## VIrCo [P63/mmc], (0001) in-plane biaxial strain of +1.5%
PBEsol results
lowest zone-center optical phonon frequency (negative if imaginary): 104.3 cm^-1

## CaFeCoC2 [I-4m2]
r2SCAN results
net spin moment: 0.00 Bohr magnetons per atom

## Sr2Cu3O5 [Immm]
r2SCAN results
TMF: 381 K
paramagnetic Curie temperature θp: -227 K
bandwidth of spin-wave excitations: 428 meV
maximum spin-wave velocity: 160 km/s

## Mo5Cr4 [I4/mmm]
LDA results
net spin moment: 0.00 Bohr magnetons per atom

## stannite copper cadmium germanium selenide, Mg(Cu) center, at the defect's most favorable μ limit
r2SCAN with HSE06 band edges results
remark: further charges may be stable
E_form at the VBM (q = +1): -0.05 eV
E_form at the VBM (q = 0): 0.79 eV

## CoBO3 [P-1]
r2SCAN+U results
dNN(B–O): 1.36 Å
dNN(Co–O): 1.76 Å

## CaLaCrVO6 [Pc]
HSE06 results
computed band gap: 2.76 eV

## Cs2CaHg2Se4 [C2/m]
r2SCAN+rVV10 shifted to the HSE06 gap results
n∞: 2.41
high-frequency dielectric constant ε∞: 5.83
real refractive index (589 nm): 2.76
birefringence in the long-wavelength limit: 0.160
birefringence value (Δn) at λ = 589 nm: 0.294
E_onset (direct absorption, α = 1/μm): 1.98 eV